DFT results

* CoGa in R-3m: PET-OMat-S (machine-learned potential) cell volume (hexagonal axes, 6 atoms) 76.38 Å³, volume per atom 12.73 Å³
* Cu3TiTa3O11 in R-3c, no. 167: r2SCAN+U cell volume (hexagonal axes, 108 atoms) 1236 Å³, volume per atom 11.44 Å³
* Lu2CoIn3 in P6_3/mmc, no. 194: MACE-MPA-0 (machine-learned potential) cell volume 258.9 Å³, number of formula units Z 2
* MoZnSb in I4mm: PET-OMAD-S (machine-learned potential) cell volume 100.3 Å³, number of atoms in the cell 6, volume per atom 16.72 Å³
* Cu2NbV3(PO4)6 in P1, no. 1: r2SCAN+U cell volume (Z = 1) 459.0 Å³
* VTa3 in P4/mmm, no. 123: vdW-DF3-opt2 cell volume (Z = 1) 67.23 Å³
* NaTlSi2O4(OH)4 in P1, no. 1: r2SCAN+rVV10 cell volume 148.5 Å³, number of atoms in the cell 16
* TaNbP2 in Pmm2, no. 25: HSE06 hybrid DFT cell volume 125.0 Å³, number of atoms in the cell 8, volume per atom 15.62 Å³
* ZrSiC2 in P6_3mc, no. 186: DFT (PBEsol) cell volume (Z = 2) 105.0 Å³
* SnVS3Se in P3m1: rVV10 cell volume (Z = 1) 130.1 Å³, volume per atom 21.68 Å³
* tetragonal zirconium trialuminide: SevenNet-0 (machine-learned potential) cell volume 279.7 Å³, number of formula units Z 4, volume per atom 17.48 Å³
* Ca3BeV12O32 in P1: HSE06 hybrid DFT cell volume (Z = 1) 645.1 Å³
* LuNiGe in Pnma, no. 62: DFT (PBE) cell volume 202.7 Å³, number of formula units Z 4, volume per atom 16.89 Å³
* PaReCo in Imma: r2SCAN meta-GGA cell volume (12 atoms) 201.5 Å³
* Rb2Sb2STe3 in P1: DFT (PBEsol) cell volume 308.6 Å³, number of formula units Z 1
* LiBF4 in P31: r2SCAN meta-GGA cell volume 268.6 Å³, number of formula units Z 3, volume per atom 14.92 Å³